Simulation summary

| crystal | symmetry | functional | result |
|---|---|---|---|
| Pd5Cu7 | C2/m | r2SCAN | resistivity–mean free path product along the worst axis 11.8 ×10⁻¹⁶ Ω m² |
| Ba2PdAg3 | Fmmm | r2SCAN | resistivity–mean free path product along the worst axis 37.4 ×10⁻¹⁶ Ω m² |
| CuCaAs2 | Pnma | r2SCAN | resistivity–mean free path product along the worst axis 43.3 ×10⁻¹⁶ Ω m² |
| MnAg2Br6 | Pnnm | r2SCAN+U+rVV10 | resistivity–mean free path product along the worst axis 87.3 ×10⁻¹⁶ Ω m²; transport spin polarisation 91 % |